Computed values

Q: What does r2SCAN give for In7Te (space group Fm-3m)?
A: The unit cell volume is 894.7 Å³ and the number of formula units Z is 4.

Q: What does PBEsol give for ordered Hf0.25Ti0.75O2 (space group C222)?
A: The conventional cell volume (24 atoms) is 287.0 Å³.